Computed values

r2SCAN shifted to the HSE06 gap run on Ra3CaPb2O6 in P-3m1 finished: refractive index at 589 nm (across c) = 2.21, refractive index at 589 nm (along c) = 2.20
r2SCAN shifted to the HSE06 gap run on triclinic Li9CrN5 in No. 2 finished: refractive index at 589 nm (at 28° from a) = 2.58, refractive index at 589 nm (at 54° from c) = 2.59, refractive index at 589 nm (at 29° from b) = 2.64
r2SCAN+rVV10 shifted to the HSE06 gap run on trigonal BaTaNbS6 in No. 143 finished: refractive index at 589 nm (across c) = 3.99, refractive index at 589 nm (along c) = 3.51
r2SCAN+rVV10 shifted to the HSE06 gap run on rhombohedral Ra2BiI in No. 166 finished: refractive index at 589 nm (across c) = 2.95, refractive index at 589 nm (along c) = 2.99
r2SCAN+rVV10 shifted to the HSE06 gap run on triclinic C13H9Cl2N5OS2 in No. 2 finished: refractive index at 589 nm (at 19° from a) = 1.71, refractive index at 589 nm (at 24° from b) = 1.90, refractive index at 589 nm (at 60° from c) = 2.02
r2SCAN shifted to the HSE06 gap run on rhombohedral CdUO4 in No. 166 finished: refractive index at 589 nm (across c) = 2.51, refractive index at 589 nm (along c) = 2.48
r2SCAN shifted to the HSE06 gap run on tetragonal FrIF4 in No. 140 finished: refractive index at 589 nm (across c) = 1.57, refractive index at 589 nm (along c) = 1.68
r2SCAN shifted to the HSE06 gap run on tetragonal Fr3MoH8 in No. 121 finished: refractive index at 589 nm (across c) = 1.91, refractive index at 589 nm (along c) = 1.90
r2SCAN+rVV10 shifted to the HSE06 gap run on rhombohedral Cu2TcCl6 in No. 148 finished: refractive index at 589 nm (across c) = 4.42, refractive index at 589 nm (along c) = 3.00
r2SCAN shifted to the HSE06 gap with spin–orbit coupling run on tetragonal Tl4HgCl4 in No. 87 finished: refractive index at 589 nm (across c) = 2.58, refractive index at 589 nm (along c) = 2.25
r2SCAN shifted to the HSE06 gap run on monoclinic LiTaSiO5 in No. 15 finished: refractive index at 589 nm (perpendicular to the bc plane) = 1.81, refractive index at 589 nm (along b) = 1.84, refractive index at 589 nm (along c) = 1.91
r2SCAN shifted to the HSE06 gap run on monoclinic Ca3Ga2N4 in No. 15 finished: refractive index at 589 nm (at 39° from a) = 2.37, refractive index at 589 nm (at 40° from c) = 2.42, refractive index at 589 nm (along b) = 2.45
r2SCAN shifted to the HSE06 gap run on tetragonal K2SeBr2F4 in No. 139 finished: refractive index at 589 nm (across c) = 1.73, refractive index at 589 nm (along c) = 3.42
r2SCAN+rVV10 shifted to the HSE06 gap run on orthorhombic Na2LiInSb2 in No. 72 finished: refractive index at 589 nm (along a) = 4.17, refractive index at 589 nm (along b) = 3.99, refractive index at 589 nm (along c) = 4.98
r2SCAN shifted to the HSE06 gap run on AuAsOSe in P21 finished: refractive index at 589 nm (along b) = 2.53, refractive index at 589 nm (nearly perpendicular to the ab plane) = 2.67, refractive index at 589 nm (at 3° from a) = 2.82
r2SCAN+U shifted to the HSE06 gap run on monoclinic Na4Ni3Sb2O10 in No. 12 finished: refractive index at 589 nm (perpendicular to the ab plane) = 1.79, refractive index at 589 nm (along b) = 1.90, refractive index at 589 nm (along a) = 1.91
r2SCAN shifted to the HSE06 gap run on hexagonal NaY3SiS7 in No. 173 finished: refractive index at 589 nm (across c) = 2.58, refractive index at 589 nm (along c) = 2.61
r2SCAN shifted to the HSE06 gap run on FeRuTe4 in P2/m finished: refractive index at 589 nm (along b) = 4.61, refractive index at 589 nm (at 26° from c) = 5.09, refractive index at 589 nm (at 26° from a) = 5.19
r2SCAN+U shifted to the HSE06 gap run on monoclinic Ag2FeNpO6 in No. 12 finished: refractive index at 589 nm (at 11° from a) = 3.05, refractive index at 589 nm (at 6° from b) = 3.15, refractive index at 589 nm (at 25° from c) = 3.25
r2SCAN shifted to the HSE06 gap run on orthorhombic RuS2 in No. 58 finished: refractive index at 589 nm (along a) = 4.33, refractive index at 589 nm (along b) = 4.09, refractive index at 589 nm (along c) = 3.97
r2SCAN+rVV10 shifted to the HSE06 gap run on triclinic C9H12O5 in No. 2 finished: refractive index at 589 nm (at 14° from c) = 1.57, refractive index at 589 nm (at 45° from b) = 1.63, refractive index at 589 nm (at 39° from a) = 1.67
r2SCAN+rVV10 shifted to the HSE06 gap run on monoclinic In2SiTe6 in No. 15 finished: refractive index at 589 nm (along b) = 3.35, refractive index at 589 nm (at 41° from c) = 3.36, refractive index at 589 nm (at 11° from a) = 4.66
r2SCAN shifted to the HSE06 gap run on stetindite (CeSiO4) finished: refractive index at 589 nm (across c) = 2.20, refractive index at 589 nm (along c) = 2.25
r2SCAN+rVV10 shifted to the HSE06 gap run on tetragonal CsHgBr2 in No. 121 finished: refractive index at 589 nm (across c) = 2.29, refractive index at 589 nm (along c) = 2.48